Simulation summary

NiRh [P4/mmm]
functional: PBEsol
heat of formation: 0.05 eV atom⁻¹